Simulation summary

SrYSe2F (P4/nmm) / HSE06 (remark: doubtful: it includes the strain energy of another functional's geometry) / energy of formation: -2.70 eV per atom
Mg31PtTe24S8 (Cmm2) / HSEsol / energy of formation: -1.08 eV per atom
LaCr2C2 (Fddd) / r2SCAN / energy of formation: -0.11 eV per atom
HfMoS2Te2 (P3m1) / rev-vdW-DF2 / energy of formation: -0.79 eV per atom